{"formula": "Ta-Fe-Pt compound Ta4FePt", "sg": "P4/mcc, No. 124", "xc": "r2SCAN", "calculated band gap with spin-orbit coupling [eV]": 0.00}
{"formula": "ordered SnSe0.5S1.5", "sg": "Pm, No. 6", "xc": "r²SCAN+SOC", "remark": "The undoped crystal's own electrons and holes change the coefficient by 10 μV/K or more up to 10¹⁸ per cm³ at 900 K, and the second set's often at heavier doping and lower temperature too. Those values hang on the gap, and on giving electrons and holes the same relaxation time. r2SCAN usually makes a gap too narrow. HSE06 gives these bands a gap of 1.75 eV", "undoped Seebeck coefficient with scattering by density of states (900 K) [μV/K]": -569}
{"formula": "cesium palladium fluoride (Cs3PdF6)", "sg": "P4/mnc, No. 128", "xc": "r2SCAN", "volume [Å³/atom]": 21.6}
{"formula": "La-Ag-Zn compound La3AgZn3", "sg": "Imm2, No. 44", "xc": "r2SCAN", "states at the Fermi level [per eV per atom]": 0.90}